| formula | space group | case | method | defect's classical barrier to capture [eV] |
|---|---|---|---|---|
| Br3 Li1 Pb3 Se4 Si1 | P63 | substitutional arsenic impurity at the selenium site (As_Se) | r2SCAN, against HSE06's band edges | 1.80 |